First-principles data

With r2SCAN, we obtain for HfPd2Ag [I4/mmm] a unit cell volume of 131.5 Å³ and a number of atoms in the cell of 8. Calculations on ordered Zr0.5Ti0.5Se2 [I-4m2] with PET-OMat-S (machine-learned potential) yield a volume of the unit cell (12 atoms) of 305.8 Å³. Calculations on Cd2LaPt [Cmcm] with HSE06 yield a volume of the conventional unit cell of 375.9 Å³, a number of formula units Z of 4 and a volume per atom of 23.49 Å³. Calculations on Cu2GaBS4 [I-4] with PET-MAD-S 1.6 (machine-learned potential) yield a unit cell volume of 260.2 Å³ and a number of atoms in the cell of 16. With PBEsol, we obtain for Y2Cu2O2SeS [Imma] a cell volume V (Z = 4) of 488.0 Å³. Calculations on VBeB2 [Cmcm] with r2SCAN yield a unit cell volume of 123.2 Å³, a number of atoms in the cell of 16 and a volume per atom of 7.700 Å³. With PBEsol, we obtain for AuCu5 [P-62m] a unit-cell volume of 74.21 Å³ and a number of formula units Z of 1. Calculations on MgAg4Cd2Sn [R-3m] with LDA yield a unit-cell volume (hexagonal axes) of 435.0 Å³ and a number of formula units Z of 3. With PBE, we obtain for MnFeCoNi [Amm2] a unit cell volume of 190.3 Å³, a number of atoms in the cell of 16 and a volume per atom of 11.89 Å³. With bond-order (force field), we obtain for ZnCd7Te8 [P3m1] a unit-cell volume of 530.7 Å³, a number of formula units Z of 1 and a volume per atom of 33.17 Å³. With rMS-RPBEl, we obtain for IrGaO4 [I41md] a unit cell volume of 253.6 Å³, a number of formula units Z of 4 and a volume per atom of 10.57 Å³. With PBE, we obtain for CsGaSiS4 [I222] a cell volume V of 457.9 Å³ and a number of formula units Z of 2.